Calculated properties

HISS run on NiAu3In2 (space group P-3m1) finished: volume of the unit cell = 104.5 Å³, number of formula units Z = 1
HISS run on AuSn2 (space group R-3m) (remark: doubtful) finished: unit cell volume (hexagonal axes, Z = 3) = 224.7 Å³
PET-OMAD-S (machine-learned potential) run on LiBSiS4 (space group I-4) finished: unit cell volume (Z = 2) = 252.7 Å³
r2SCAN run on K2LiTi3As4 (space group C222) finished: unit cell volume = 504.8 Å³, number of formula units Z = 2, volume per atom = 25.24 Å³
HSE06 run on ZrCdAl2 (space group P4/mmm) finished: volume of the unit cell (Z = 1) = 73.50 Å³
PBEsol run on Sc2GeSe (space group Pmmn) finished: unit cell volume = 160.6 Å³, number of formula units Z = 2, volume per atom = 20.07 Å³
r2SCAN run on Ho2Co7B3 (space group P6/mmm) finished: unit-cell volume = 273.1 Å³, number of formula units Z = 2
vdW-DF-cx run on HfNb3N4 (space group C2/m) finished: volume of the conventional unit cell (Z = 2) = 176.8 Å³
MACE-MPA-0 (machine-learned potential) run on CdSe (space group Pmmn) finished: unit cell volume = 398.3 Å³, number of atoms in the cell = 12
r²SCAN+rVV10 run on Cs4CuP2Cl12 (space group C2/m) finished: unit cell volume = 1070 Å³, number of atoms in the cell = 38
r²SCAN+rVV10 run on Rb2AgTaS4 (space group Fddd) finished: cell volume V = 1855 Å³, number of atoms in the cell = 64
r2SCAN run on SnSiSe (space group P4/nmm) finished: volume of the conventional unit cell = 135.9 Å³, number of atoms in the cell = 6, volume per atom = 22.65 Å³